compound; symmetry; theory; result
LiF; Fm-3m; DFT-r2SCAN; "unit-cell volume 63.00 Å³; number of formula units Z 4"
Mg3PbF8; Cmmm; DFT-PBE; "unit-cell volume 293.9 Å³; number of atoms in the cell 24; volume per atom 12.25 Å³"
InGaBi2; P3m1; DFT-PBEsol; "unit-cell volume 139.2 Å³; number of atoms in the cell 4; volume per atom 34.81 Å³"
Cs3VTe4; I-43m; DFT-HSE06; "unit-cell volume 776.0 Å³; number of formula units Z 2; volume per atom 48.50 Å³"
Ti2Zr2O; P4/mmm; MACE-MPA-0 (machine-learned potential); "unit-cell volume (Z = 1) 83.68 Å³; volume per atom 16.74 Å³"
HfGe3O8; P2/m; DFT-r2SCAN; unit-cell volume (12 atoms) 121.2 Å³
HfSn2SiO8; P-1; MACE-MPA-0 (machine-learned potential); "unit-cell volume 125.1 Å³; number of formula units Z 1; volume per atom 10.42 Å³"
VMnCoNi; Pmmm; DFT (LDA); "unit-cell volume (4 atoms) 41.72 Å³; volume per atom 10.43 Å³"
BaAgZn2Ga; Imm2; DFT-PBEsol; "unit-cell volume 218.0 Å³; number of formula units Z 2"
InGaAs2; Amm2; DFT-PBE; "unit-cell volume 849.7 Å³; number of atoms in the cell 32"
BaMn2V2O8; I4_1/acd; r2SCAN+U; "unit-cell volume 1376 Å³; number of atoms in the cell 104"
Cs2FeCdGe6N6; Fm-3m; MACE-MPA-0 (machine-learned potential); unit-cell volume (64 atoms) 2059 Å³
CdMg3Se3Te; R3m; DFT-HSE06; unit-cell volume (hexagonal axes, 24 atoms) 688.0 Å³
Li2Cu2ZrSe4; C2/m; DFT-r2SCAN; "unit-cell volume (Z = 2) 350.1 Å³; volume per atom 19.45 Å³"
zinc-blende CuCl; F-43m; DFT-r2SCAN; unit-cell volume (Z = 4) 153.8 Å³
Ni3Ag3Sn2; P-4m2; DFT (LDA); unit-cell volume (Z = 1) 117.9 Å³
AlAs; P4_2/mnm; r2SCAN+D4; "unit-cell volume (Z = 4) 189.6 Å³; volume per atom 23.70 Å³"
Al3Ga3P2As4; P3m1; PET-MAD-S 1.6 (machine-learned potential); "unit-cell volume 264.5 Å³; number of formula units Z 1"
LaPd2Sb2; I4/mmm; DFT-r2SCAN; unit-cell volume (10 atoms) 231.0 Å³
Ge2Te3; R-3m; rev-vdW-DF2; "unit-cell volume (hexagonal axes, Z = 3) 408.8 Å³; volume per atom 27.25 Å³"
Tl2LiAlH6; Fm-3m; DFT (LDA); unit-cell volume (Z = 4) 451.1 Å³
CsTl2BS3; P21/m; r2SCAN+rVV10; "unit-cell volume 385.1 Å³; number of atoms in the cell 14"
Zn4SnSiO8; F-43m; PBE+D3(BJ); unit-cell volume (56 atoms) 606.7 Å³
D022 VAl3; I4/mmm; DFT (LDA); "unit-cell volume 111.0 Å³; number of formula units Z 2"